r2SCAN gives LaIr$_2$Zn$_5$ (Immm, No. 71) (remark: metallic, and in good metals electrons carry most of the heat) a K/G of 2.46, a v$_l$ of 3.45 km/s, a speed of sound (transverse waves) of 1.77 km/s, a mean acoustic wave velocity of 1.99 km/s, a T$_{Debye}$ of 226 K and a lower limit of lattice thermal conductivity of 0.57 W m⁻¹ K⁻¹.

r2SCAN+U gives ZnNiP2O7 (P-1) a K/G of 1.52, a v$_l$ of 6.31 km/s, a speed of sound (transverse waves) of 3.74 km/s, a mean acoustic wave velocity of 4.14 km/s, a T$_{Debye}$ of 561 K and a lower limit of lattice thermal conductivity of 1.6 W m⁻¹ K⁻¹.

r2SCAN gives yttrium sulfide fluoride (Pnma, No. 62) (300 K) a lattice thermal conductivity κ$_L$ of an individual 100 nm crystallite along the a axis of 1.9 W m⁻¹ K⁻¹, a b-axis lattice thermal conductivity of a single 100 nm grain of 4.5 W m⁻¹ K⁻¹ and a phonon thermal conductivity in the c direction inside one 100 nm grain of 3.3 W m⁻¹ K⁻¹.

r2SCAN predicts that Ca$_2$MgMoO$_6$ (P2$_1$/c, No. 14) has a K/G of 1.74, a v$_l$ of 7.83 km/s, a speed of sound (transverse waves) of 4.47 km/s, a mean acoustic wave velocity of 4.97 km/s, a T$_{Debye}$ of 655 K and a lower limit of lattice thermal conductivity of 1.8 W m⁻¹ K⁻¹.

r2SCAN+rVV10 predicts that CsKEu2Sb2 (P4mm) has a Eu magnetic moment of 6.91 μB.

r2SCAN predicts that La$_2$YPd$_4$Sn$_3$ (P$\bar{4}$m2, No. 115) has an atomic volume of 24 Å³/atom.

r2SCAN predicts that Sr3IrO6 (P21/c) has a first-order pressure coefficient of the electronic gap of -6.2 meV/GPa, a theoretical volumetric deformation potential of the energy gap of 0.71 eV, a theoretical logarithmic volume derivative of the minimum direct bandgap of 0.65 eV, a log-log slope of magnetic moment versus volume of 0.09 and a bulk modulus B of 115 GPa.

strained cells' stresses (r2SCAN+rVV10) predicts that GeSbTe$_3$ (Pc, No. 7) has an AMSET input longitudinal modulus of 27 GPa.